formula & symmetry & case & theory & remark & result \\
\hline
half-Heusler YPtSb & - & (311) face, outermost layer Pt, subsurface Sb and, on the other side, outermost layer Y, subsurface Sb & r2SCAN & - & mean surface energy 1.46 J/m²; mean tensile surface stress averaged over directions 0.5 N/m \\
Sc-Cu-Ga compound Sc$_2$CuGa$_2$ & C2/m & neutral copper monovacancy, pure-element reservoirs, 30-atom supercell & PBEsol & - & formation energy 1.48 eV \\
Ga5AlSn & P4/mmm & - & r2SCAN & - & states at the Fermi level per eV per atom of its element (Ga 4s) 0.12; states at the Fermi level per eV per atom of its element (Ga 4p) 0.24; states at the Fermi level per eV per atom of its element (Al 3p) 0.21; states at the Fermi level per eV per atom of its element (Sn 5s) 0.072; states at the Fermi level per eV per atom of its element (Sn 5p) 0.38 \\
Cs$_2$NiFe(CN)$_6$ & Fm$\bar{3}$m & - & HSE06 & - & electronic permittivity 2.99; refractive index 1.73; birefringence 0.000; reflectance below the gap 0.071; electronic polarisability 25.3 Å³ per formula unit \\
melt-quenched amorphous HfO$_2$-SrO-TiO$_2$ (molar ratio 60:33:7) & - & - & r²SCAN+rVV10 & a learned potential made the glass & electronic dielectric constant 3.85; static dielectric constant 16.9 \\
Ta-Ag-Al compound Ta$_2$AgAl$_3$ & P6$_3$/mmc & - & r2SCAN & - & reflectance (450 nm) 49 %; reflectance (550 nm) 55 %; reflectance (633 nm) 52 %; reflectance (650 nm) 52 % \\
Sr2LaPd4Sn3 & P-4m2 & - & r2SCAN & - & absorption of a small sphere in water (400 to 700 nm) 25 μm²/μm³; absorption of a small sphere in water (700 to 1350 nm) 8.0 μm²/μm³ \\
Ag-In-Sn compound Ag$_5$InSn & C2/c & - & r2SCAN & - & density 9.54 g/cm³; energy above competing phases 42 meV/atom; cohesive energy 2.85 eV/atom; states at Fermi level 0.27 per eV per atom \\
LiPtGa & P63/mmc & - & r2SCAN & - & magnetic moment 0.00 μB/atom \\
La$_4$PNTe$_2$ & P2/m & - & r²SCAN+rVV10 & - & mean Bader charge (La) 1.57 e; mean Bader charge (P) -1.86 e; mean Bader charge (N) -1.87 e; mean Bader charge (Te) -1.28 e \\
CrAsTe & P2$_1$3 & - & r²SCAN and PBEsol+U & - & electronic permittivity 22.2; ionic permittivity 0.68; refractive index 4.71; birefringence 0.000; reflectance below the gap 0.422; electronic polarisability 13.6 Å³ per formula unit \\
half-Heusler MgCuBi & - & - & r2SCAN & - & reflectance (450 nm) 62 %; reflectance (550 nm) 50 %; reflectance (633 nm) 44 %; reflectance (650 nm) 45 % \\
Po$_3$Bi$_2$ & - & atomically thin sheet, bilayer, 180° twist, Po on top of Po & r²SCAN+D3(BJ) & - & ionization potential 4.81 eV \\
cubic Al (100)/cubic Li$_3$NbO$_4$ (100) & - & - & r²SCAN+rVV10 & - & shortest distance across 1.85 Å; interface dipole 1.45 eV \\
sodium lithium chromium fluoride Na$_2$LiCrF$_6$ & P2$_1$/c & - & r²SCAN+U & - & energy above hull 2 meV/atom; density 3.33 g/cm³ \\
Bi$_3$B$_6$O$_{14}$ & P1 & - & r²SCAN shifted to the HSE06 gap & - & refractive index at long wavelengths 2.53; electronic permittivity 6.39; refractive index at 589 nm 1.58; birefringence at long wavelengths 0.678; birefringence at 589 nm 0.753; onset of direct absorption at 1 per μm 1.07 eV \\
Na-Cd-Bi compound NaCdBi & P6$_3$mc & - & r²SCAN+rVV10 & - & interband ε2 (0.5 eV) 4.7; interband ε2 (0.75 eV) 4.7; interband ε2 (1 eV) 5.4; interband ε2 (1.25 eV) 10; interband ε2 (1.5 eV) 11; interband ε2 (2 eV) 20 \\
SrSbO2Te & Cmcm & - & r2SCAN & - & volume 22.8 Å³/atom \\
Ba-Au-Sn-Bi compound BaAu$_2$SnBi & P2$_1$/m & - & r²SCAN+rVV10 & - & mean Bader basin volume (Ba) 27.4 Å³; mean Bader basin volume (Au) 27.8 Å³; mean Bader basin volume (Sn) 23.2 Å³; mean Bader basin volume (Bi) 29.5 Å³ \\
Sb$_2$F$_{13}$ & P$\bar{1}$ & (012) face, outermost layer F, subsurface F, F, Sb, F, F, F and F & r²SCAN+rVV10 & The work function lies outside the usual range, so it may be wrong & work function 10.61 eV \\
C$_{11}$H$_8$N$_2$ & Fdd2 & - & r²SCAN+rVV10 shifted to the HSE06 gap & - & refractive index at long wavelengths 1.87; electronic permittivity 3.48; refractive index at 589 nm 1.94; birefringence at long wavelengths 0.648; birefringence at 589 nm 0.775; Abbe number 14 \\
Ta$_2$PdSe$_2$S$_4$ & C2/m & - & r²SCAN+rVV10 & - & reflectance (450 nm) 36 %; reflectance (550 nm) 35 %; reflectance (633 nm) 34 %; reflectance (650 nm) 34 % \\
monoclinic Br₂H₂U & C2/m, monoclinic & - & r²SCAN+rVV10 & - & field gradient Vzz (H) -0.55 ×10²¹ V/m²; field gradient's asymmetry (H) 0.02; quadrupole coupling size (H) 0.038 MHz; highest NQR line (H) 0.029 MHz; field gradient Vzz (Br) 5.28 ×10²¹ V/m²; field gradient's asymmetry (Br) 0.17 \\
sulvanite-type Cu$_3$VTe$_4$ & - & (100) face, outermost layer half a layer of Cu, subsurface 2 Te & r²SCAN+rVV10 & - & empty surface states below conduction bottom 0.15 eV; tensile surface stress averaged over directions 0.1 N/m \\